Computed values

At the DFT-r2SCAN level, SrLaSn2 [No. 123] shows a L* of 77, an a* value of 4, a yellowness (b*) of 0.00 and a metric chroma C*ab of 4.
At the r2SCAN+rVV10 with HSE06 band edges level, R-3m NaYS2(0001) on R-3m NaHoS2(0001), fit 3 (remark: 4f levels left out) shows a ΔEv (NaYS2 relative to NaHoS2) of -0.0737 eV and a ΔEc (NaYS2 relative to NaHoS2) of -0.00247 eV.
According to r2SCAN+rVV10, Ta2VSe6 [No. 12] has a principal component of the electric field gradient at the tantalum site of -14.1 ×10²¹ V/m², a quadrupole asymmetry parameter for tantalum of 0.27, a size of the Ta NMR quadrupolar coupling CQ of 1078 MHz, a max. NQR freq. (Ta) of 229 MHz, a principal component of the electric field gradient at the vanadium site of -2.43 ×10²¹ V/m² and a quadrupole asymmetry parameter for vanadium of 0.60.
According to r2SCAN+rVV10 shifted to the HSE06 gap, BaMnSe2 [No. 14] has a direct optical absorption onset E_onset at 1 μm⁻¹ of 3.37 eV, a calculated absorption onset relative to the band gap of 0.01 eV, a direct optical absorption onset E_onset at 10 μm⁻¹ of 3.60 eV, a 589 nm absorption coefficient due to k-conserving transitions of 0.00 per μm and a limiting efficiency of a 0.5-micrometre-thick solar cell based on the direct absorption spectrum of 1.8 %.
According to DFT-r2SCAN, Gd(SO4)F [Pnma] has an elastic stiffness constant C11 of 213 GPa, an elastic stiffness constant C12 of 24.4 GPa, an elastic stiffness constant C13 of 75.1 GPa, an elastic stiffness constant C22 of 216 GPa, an elastic stiffness constant C23 of 55.5 GPa and an elastic stiffness constant C33 of 189 GPa.
At the DFT-r2SCAN level, K2Li2ZrS4 [C2/m] shows a K 3p orbital occupancy per atom of 6.0, an occupied K 3p band center relative to the valence band maximum of -13.20 eV, a Zr 4d orbital occupancy per atom of 2.5, a S 3p orbital occupancy per atom of 5.1 and an occupied S 3p band center relative to the valence band maximum of -1.67 eV.
At the LC-ωPBE level, SrCu2O2 [No. 141] (on the r2SCAN structure) shows a calculated band gap of 7.73 eV. In the lab, it shows a band gap of 3.2 eV (p-type).
At the M06-SX level, Zn2ScGa3O8 [No. 166] shows a calculated band gap of 4.79 eV.
At the DD-RSH-CAM level, KTlI2 [No. 166] (at 4 GPa) shows a calculated band gap of 4.14 eV.
At the DFT-r2SCAN level, VFeRuGe [No. 216] shows a real relative permittivity (n² − k²) at 633 nm of 7.1 and an imaginary part of the relative permittivity at 633 nm of 28.
At the DFT-r2SCAN level, Sc4AuC2Bi [P-6m2] shows a Bader volume averaged over Sc sites of 10.7 Å³, a Bader volume averaged over Au sites of 28.6 Å³, a Bader volume averaged over C sites of 18.6 Å³ and a Bader volume averaged over Bi sites of 34.0 Å³.
According to DFT-r2SCAN, SrLaScO4 [No. 36] has a Bader volume averaged over Sr sites of 16.8 Å³, a Bader volume averaged over La sites of 19.4 Å³, a Bader volume averaged over Sc sites of 8.0 Å³ and a Bader volume averaged over O sites of 14.8 Å³.
At the DFT-r2SCAN level, Mg8Au2Ga [C2/m] shows a bare intraband plasma frequency ħω_p of 5.82 eV, a smallest principal value of unscreened ħω_p of 5.54 eV, a lowest bulk plasmon energy of 11.64 eV, a −ε′/ε″ (633 nm) of 1.1, a solar absorptance αs (opaque) of 24 % and a luminous transmittance of a 10 nm thick film of 20 %.
According to DFT-r2SCAN, OsPt3Si4 [No. 6] has an atomic volume of 14.8 Å3/atom.
According to DFT-PBEsol, Ca3Fe2B4C4AsP [Aea2] has an atomic volume of 12.1 Å3/atom.
At the DFT-r2SCAN level, LaFe2P2 [No. 139] shows a barycentre of the filled part of the P 3p band referenced to the Fermi energy of -4.23 eV.
At the DFT-HSE06 level, SrFe4Am3O12 [No. 6] shows a calculated minimum direct band gap of 0.68 eV.
At the PET-OMat-S (machine-learned potential) level, CaFe2Si2 [No. 139] (-1% uniaxial strain along [100]) shows a frequency of the lowest Γ-point optical mode (negative values denote imaginary frequencies) of 188.2 cm⁻¹.
At the DFT-r2SCAN level, La7Ru2Ge2 [No. 44] shows a N(EF) of 0.86 per eV per atom.
According to r2SCAN+U shifted to the HSE06 gap, BaY2NiO5 [No. 71] has a long-wavelength refractive index of 2.02, a clamped-ion dielectric permittivity ε(∞) of 4.06, a refractive index n (λ = 589 nm) of 2.06, a zero-frequency electronic birefringence Δn(0) of 0.034, a double refraction for 589 nm light of 0.038 and an Abbe coefficient of 36.
At the DFT-r2SCAN level, Y3PtZn3Ge2 [No. 189] shows an average Bader charge of Y of 1.66 e, an average Bader charge of Pt of -1.78 e, an average Bader charge of Zn of 0.02 e and an average Bader charge of Ge of -1.64 e.
At the DFT-r2SCAN level, ScPd2Al2 [No. 12] shows a bare intraband plasma frequency ħω_p of 4.08 eV, a smallest principal value of unscreened ħω_p of 3.39 eV, a lowest bulk plasmon energy of 12.81 eV, a solar absorptance αs (opaque) of 46 %, a luminous transmittance of a 10 nm thick film of 28 % and a width of the energy range where the principal components of Re ε differ in sign of 0.00 eV.
At the r2SCAN+rVV10 level, K3Ag2SnCl9 [No. 164] shows a N(EF) of 0.031 per eV per atom.
At the DFT (LDA) level, vulcanite CuTe [Pmmn] shows a frequency of the lowest Γ-point optical mode (negative values denote imaginary frequencies) of 61.74 cm⁻¹.
According to r2SCAN+rVV10, Ca6AuBi5 [No. 65] has an atomic volume of 29.2 Å3/atom.
According to MACE-MPA-0 (machine-learned potential), ordered K0.5Na0.5TlI2 [No. 10] has an atomic volume of 43.0 Å3/atom.
At the r2SCAN+rVV10 level, TlYIn2Br6 [R3] shows an effective mass of electrons in the (001) plane of 1.7 mₑ and an electron effective mass me* along the c direction of 0.85 mₑ.
According to DFT-HSE06, Na2TlAlF6 [No. 146] has a calculated band gap of 6.09 eV.
According to r2SCAN+rVV10, Ba4As2O(001) (I4/mmm) with a SiO2(100) (I-42d) overlayer has a minimum interfacial distance of 2.32 Å.
According to DFT-r2SCAN, Cs3RbV2O7 [No. 12] has a formation enthalpy of -2.47 eV atom⁻¹.
According to r2SCAN+rVV10 shifted to the HSE06 gap, Cs2PuBr2Cl4 [I4/mmm] has a long-wavelength refractive index of 1.77, a clamped-ion dielectric permittivity ε(∞) of 3.12, a refractive index n (λ = 589 nm) of 1.80, a zero-frequency electronic birefringence Δn(0) of 0.040, a double refraction for 589 nm light of 0.050 and an Abbe coefficient of 28.
At the DFT-r2SCAN level, Y3Ni2Ge4 [C2/m] shows a formation enthalpy of -0.84 eV atom⁻¹.